Crystal; Space group; Method; Remark; Result
C15 ZrMo2; Fd-3m; r2SCAN meta-GGA; -; cell volume (24 atoms) 438.1 Å³
Mg3Pt2Cu; P4/mmm, tetragonal; rSCAN; -; "cell volume 91.93 Å³; number of atoms in the cell 6; volume per atom 15.32 Å³"
Fr2Li3I4Br; C2/m, monoclinic; SOGGA; -; "cell volume 718.1 Å³; number of atoms in the cell 20"
MnWPt10; C2/m, monoclinic; DFT (PBEsol); not the ground state; "cell volume 357.5 Å³; number of formula units Z 2"